Within r2SCAN+SOC, AlCuRu (P3̄m1) is found to have a unit cell volume (Z = 2) of 76.98 Å³.
MnFe2F8 (I-42m) was studied in HSE06 (remark: not the ground state), where its unit cell volume equals 256.6 Å³, its number of atoms in the cell equals 22 and its volume per atom equals 11.66 Å³.
Within Hartree-Fock, TaAlCa₂O₆ (Fm3̄m) is found to have a unit-cell volume of 454.0 Å³, a number of atoms in the cell of 40 and a volume per atom of 11.35 Å³.
Within r²SCAN, Cs4RbCuSb2 (R-3m) is found to have a unit-cell volume (hexagonal axes, 24 atoms) of 1062 Å³.
Within HSE06, ZnHgBe₂Te₄ (P3m1) is found to have a cell volume V of 216.2 Å³ and a number of formula units Z of 1.
Within r2SCAN+rVV10, delafossite RhAgO₂ (R3̄m) is found to have a volume of the conventional unit cell (hexagonal axes) of 151.1 Å³ and a number of atoms in the cell of 12.
Within r²SCAN, InPS₄ (I4̄) is found to have a unit cell volume (Z = 2) of 298.3 Å³.
Within r2SCAN+rVV10, YSbSe3 (Pnma) is found to have a cell volume V of 519.0 Å³ and a number of formula units Z of 4.
Within r2SCAN+rVV10, AlCaGeH (P3m1) is found to have a cell volume V (Z = 1) of 70.08 Å³.
Within r²SCAN, ZnCdSSe (P3m1) is found to have a cell volume V (4 atoms) of 96.26 Å³.
Na2TlIrCl8 (P2/m) was studied in r2SCAN+rVV10, where its cell volume equals 289.2 Å³, its number of formula units Z equals 1 and its volume per atom equals 24.10 Å³.
NbLu₃O₇ (Cmcm) was studied in B3LYP, where its cell volume V equals 568.7 Å³ and its number of atoms in the cell equals 44.
Zr₂HfS₃Se₃ (R3) was studied in r2SCAN+D3(BJ), where its cell volume (hexagonal axes) equals 646.6 Å³, its number of formula units Z equals 3 and its volume per atom equals 23.95 Å³.
Within r²SCAN, GaPtRuTi (I4̄m2) is found to have a cell volume V of 115.2 Å³ and a number of atoms in the cell of 8.
TiTa₂C₃ (I4/mmm) was studied in PET-OMAD-S (machine-learned potential), where its conventional cell volume (Z = 2) equals 127.5 Å³.
Zn₂KF₅ (Cmmm) was studied in r²SCAN, where its conventional cell volume equals 205.0 Å³, its number of atoms in the cell equals 16 and its volume per atom equals 12.81 Å³.
AgRaLiAs₂ (F222) was studied in PBEsol, where its cell volume equals 455.3 Å³ and its number of formula units Z equals 4.
Within HSE06, BiTbO₃ (R3c) is found to have a conventional cell volume (hexagonal axes) of 497.7 Å³ and a number of atoms in the cell of 30.
Within PBE, MoZrS₈ (P422) is found to have a cell volume (Z = 1) of 192.9 Å³.
Hg₃S₂Se (C2) was studied in PET-OMAD-S+D3(BJ) (machine-learned potential), where its unit-cell volume (24 atoms) equals 533.9 Å³.
Within r2SCAN+U, K₃CoO₄ (Pmmm) is found to have a unit cell volume of 161.1 Å³ and a number of formula units Z of 1.
ZnCa (Pm3̄m) was studied in PBEsol, where its cell volume equals 47.11 Å³, its number of formula units Z equals 1 and its volume per atom equals 23.56 Å³.
LaRbO₂ (R3m) was studied in PET-MAD-S 1.6 (machine-learned potential), where its cell volume V (hexagonal axes, 12 atoms) equals 237.6 Å³ and its volume per atom equals 19.80 Å³.
Within PBEsol, OsAsSe (P21/c) is found to have a volume of the conventional unit cell (Z = 4) of 210.5 Å³ and a volume per atom of 17.54 Å³.
Within r2SCAN+rVV10, Ga₃Co₂Sc (Cmcm) is found to have a unit cell volume (Z = 4) of 346.8 Å³.
Within AM05, B2 ScAg (Pm-3m) is found to have a cell volume V of 38.50 Å³ and a number of formula units Z of 1.
Tl₂PdIr₂FeTi₂ (P4̄m2) was studied in PET-OMat-S (machine-learned potential), where its cell volume V equals 129.2 Å³ and its number of formula units Z equals 1.
Au₃CuZrLi (R3m) was studied in r²SCAN, where its cell volume V (hexagonal axes, 18 atoms) equals 313.4 Å³.
Within PBE, Ta₃Zn₂NaO₁₀ (P4/mmm) is found to have a unit-cell volume (Z = 1) of 228.4 Å³.
Within r2SCAN+rVV10, ErH₆B (P1̄) is found to have a volume of the conventional unit cell of 130.2 Å³ and a number of formula units Z of 2.
PdWSi₂ (P4/mmm) was studied in SG4, where its unit cell volume equals 55.27 Å³ and its number of formula units Z equals 1.
Nb₂LiS₄ (R3̄m) was studied in r2SCAN+rVV10, where its unit cell volume (hexagonal axes) equals 366.4 Å³ and its number of atoms in the cell equals 21.